Simulation summary

Formula & Space group & Method & Lowest optical phonon frequency at Γ (imaginary shown as negative) [cm^-1] & Mean electronic dielectric constant ε_∞ & Long-wavelength index of refraction (isotropic average) & Birefringence (n_e − n_o) \\
\hline
Ba2ZnF6 & P-3m1 & DFT-r2SCAN & -29.42 & 2.574 & 1.604 & -0.002 \\